Crystal; Space group; Case; Method; Remark; Result
zinc-blende SiGe; F-43m; under +3.6% shear between [001] and [110]; GFN1-xTB (tight binding); -; "strain energy 4.510 meV atom⁻¹; shear stress component 1.746 GPa"
tetragonal LaGdO2I2; P4mm; -; r2SCAN+rVV10; -; me* along c 34 m₀
monoclinic In2TaNbO8; P2; (010) biaxial strain, ε = -0.75%; N12-SX; -; theoretical minimum direct energy gap 5.345 eV
monoclinic VCrCo2Si2; P21/m; -; DFT (PBEsol); -; "elastic shear modulus 121 GPa; elastic modulus (E) 307 GPa"
triclinic Cr(C3H6O)2(SCN)2; P-1; -; r2SCAN+rVV10; -; incompressibility 13 GPa
Ba2HfPdO6; Fm-3m; -; HLE17; -; theoretical minimum direct energy gap 1.193 eV
amorphous Nb0.12Ba0.09Te0.79Ox; -; -; r2SCAN with HSE06's shift; a learned potential made the glass; "theoretical optical band gap (Tauc) 3.632 eV; refractive index (633 nm) 2.133"
rhombohedral Na3VO3S; R3c; -; DFT (r2SCAN); -; "zz component of the Na electric-field-gradient tensor in its principal axis system -1.20 ×10²¹ V/m²; sodium electric field gradient (EFG) asymmetry parameter 0.12; modulus of the sodium nuclear quadrupole coupling e²Qq/h 3.01 MHz; Na NQR frequency ν_NQR (highest line) 1.51 MHz; zz component of the V electric-field-gradient tensor in its principal axis system 4.88 ×10²¹ V/m²; vanadium electric field gradient (EFG) asymmetry parameter 0.00"
orthorhombic Pb2Se3S; Fmm2; -; DFT-LDA; -; E_form -0.38 eV/atom
rhombohedral Cu6Hg3As4S12; R3; vacancy on the Cu sublattice, Wyckoff position 9b at (0.03, 0.6, 0), most favourable chemical potential limit for the defect; r2SCAN with HSE06 band edges; -; "E_form at the VBM (q = +1) 0.91 eV; E_form at the VBM (q = 0) 0.61 eV; E_form at the VBM (q = -1) 0.65 eV"
Ir7Sn; Fm-3m; +1.6% uniaxial strain along [110]; PET-MAD-S 1.6 (machine-learned potential); -; atomic volume 14.9 Å3/atom
Mn1.5Ca0.5SiO4; Pnma; statistically disordered mixed crystal; r2SCAN+U; -; density ρ 3.81 g/cc